Calculated properties

r²SCAN gives rhombohedral Ba$_{2}$SrWO$_{6}$ [R$\bar{3}$] a magnitude of C$_{Q}$(Sr) of 25.5 MHz, a highest NQR transition frequency for Sr of 4.25 MHz, an EFG V$_{zz}$ (W) of 1.01 ×10²¹ V/m², an EFG asymmetry parameter η at the W site of 0.00, an EFG V$_{zz}$ (O) of -0.73 ×10²¹ V/m² and an EFG asymmetry parameter η at the O site of 0.82.
r²SCAN gives cubic CaCu$_{3}$Pt$_{4}$O$_{12}$ [Im$\bar{3}$] a magnitude of C$_{Q}$(Cu) of 23.8 MHz, a highest NQR transition frequency for Cu of 12.3 MHz, an EFG V$_{zz}$ (O) of -15.6 ×10²¹ V/m², an EFG asymmetry parameter η at the O site of 0.74, a magnitude of C$_{Q}$(O) of 9.64 MHz and a highest NQR transition frequency for O of 2.66 MHz.